NaBO2 [R-3c] by a photodiode's simulation (drift-diffusion, with HSE06's gap and AMSET on r²SCAN's bands) (remark: for evenly absorbed light, since the calculation absorbs none) -> photodiode f_3dB 0.30 GHz, saturation current density J_sat 56.4 A/cm²
aluminium vanadate (AlVO4) [P-1, triclinic] by a photodiode's simulation (drift-diffusion, with HSE06's gap and AMSET on r²SCAN's bands) -> photodiode f_3dB 0.65 GHz, bandwidth × quantum efficiency 0.65 GHz, saturation current density J_sat 47.7 A/cm², quantum efficiency η at λ = 193 nm 100 %